Formula & Space group & Theory & Direct absorption edge (α = 1 μm⁻¹) [eV] & Calculated blueshift of the absorption onset from the bandgap [eV] & Direct absorption edge (α = 10 μm⁻¹) [eV] & α_dir(589 nm) [per μm] & Maximum theoretical PV efficiency for a 0.5-micrometer-thick absorber (direct absorption only) [%] \\
\hline
BrCLiO2 & Pmmn, no. 59 & r²SCAN+rVV10 shifted to the HSE06 gap & 5.73 & 0.09 & 6.48 & 0.00 & 0.0 \\
IKO4 & I41/a, no. 88 & r²SCAN shifted to the HSE06 gap & 4.53 & 0.09 & 5.01 & 0.00 & 0.0 \\
CsF6RbZr & P-31c, no. 163 & r²SCAN shifted to the HSE06 gap & 9.11 & 0.32 & 9.43 & 0.00 & 0.0 \\
CN2O2Pu2 & P-3m1, no. 164 & r²SCAN shifted to the HSE06 gap & 2.97 & 0.04 & 3.00 & 0.00 & 4.9 \\
AlCsRb2S3 & C2/m, no. 12 & r²SCAN+rVV10 shifted to the HSE06 gap & 4.35 & 0.49 & 4.63 & 0.00 & 0.0 \\
CoGaMnO4 & P4122, no. 91 & r²SCAN+U shifted to the HSE06 gap & 3.48 & 0.20 & 3.61 & 0.00 & 1.3 \\
LiO3Ta & C2/m, no. 12 & r²SCAN shifted to the HSE06 gap & 5.40 & 0.23 & 5.70 & 0.00 & 0.0 \\
BiO8P2Y & I-4m2, no. 119 & r²SCAN shifted to the HSE06 gap + SOC & 5.05 & 0.07 & 5.16 & 0.00 & 0.0 \\
Br2CaClNa & Cmcm, no. 63 & r²SCAN+rVV10 shifted to the HSE06 gap & 5.79 & 0.24 & 6.25 & 0.00 & 0.0 \\
C6F5OTl & P-1, no. 2 & r²SCAN+rVV10 shifted to the HSE06 gap & 4.29 & 0.68 & 4.84 & 0.00 & 0.0 \\
Br4CsMnTl & P21/m, no. 11 & r²SCAN+U+rVV10 shifted to the HSE06 gap & 4.48 & 0.12 & 4.94 & 0.00 & 0.0 \\
FO3PRb2 & Pnma, no. 62 & r²SCAN shifted to the HSE06 gap & 7.51 & 1.27 & 8.76 & 0.00 & 0.0 \\
CdCsF4K & I4mm, no. 107 & r²SCAN shifted to the HSE06 gap & 6.98 & 0.97 & 7.52 & 0.00 & 0.0 \\
CsYSeS & P-3m1 & r²SCAN+rVV10 shifted to the HSE06 gap & 3.42 & 0.86 & 3.66 & 0.00 & 1.1 \\
BaCO3 & R3m, no. 160 & r²SCAN shifted to the HSE06 gap & 7.12 & 0.70 & 7.89 & 0.00 & 0.0 \\
As2Cl9Rb3 & P-3m1, no. 164 & r²SCAN+rVV10 shifted to the HSE06 gap & 3.10 & 0.04 & 3.41 & 0.00 & 3.4 \\
FrCuBr2 & P42/m & r²SCAN+rVV10 shifted to the HSE06 gap & 3.68 & 0.38 & 4.91 & 0.00 & 1.2 \\
Cl6LiNaU & P-31c, no. 163 & r²SCAN+U shifted to the HSE06 gap & 4.74 & 1.44 & 5.31 & 0.00 & 0.3 \\
At2Ba3O2 & C2/m, no. 12 & r²SCAN+rVV10 shifted to the HSE06 gap & 3.68 & 0.29 & 4.85 & 0.00 & 0.6 \\
C7H6K3N3O4PbS3 & P21/m, no. 11 & r²SCAN shifted to the HSE06 gap + SOC & 4.29 & 0.03 & 4.47 & 0.00 & 0.0 \\
Cs2PtICl3 & Amm2 & r²SCAN+rVV10 shifted to the HSE06 gap & 3.89 & 0.95 & 4.88 & 0.00 & 0.7 \\
α-AlH6Na3 & - & r²SCAN shifted to the HSE06 gap & 5.07 & 1.06 & 5.66 & 0.00 & 0.0 \\
SrPtWO6 & P312 & r²SCAN shifted to the HSE06 gap + SOC & 3.37 & 0.22 & 3.69 & 0.00 & 1.9 \\
FrH4LiN2 & P6222, no. 180 & r²SCAN shifted to the HSE06 gap & 3.27 & 0.07 & 5.34 & 0.00 & 2.2 \\